First-principles data

## RuAsSe (space group #4), (001) biaxial strain, ε = +2%
B3LYP results
computed band gap: 2.11 eV

## Nb₄InB₆S₂ (space group #187)
DFT-r2SCAN results
formation energy: -0.83 eV/atom

## MgZn₅Ga₆ (space group #10)
DFT-r2SCAN results
plasma frequency: 9.78 eV
rms Fermi velocity: 13.7 ×10⁵ m/s
resistivity times mean free path: 7.46 ×10⁻¹⁶ Ω m²
lowest plasma frequency: 9.25 eV
highest plasma frequency: 10.28 eV
resistivity times mean free path along best axis: 6.83 ×10⁻¹⁶ Ω m²

## Rb2SbCl3F2 (space group P-1)
r2SCAN+rVV10 results
distance to the next valence band: 0.54 eV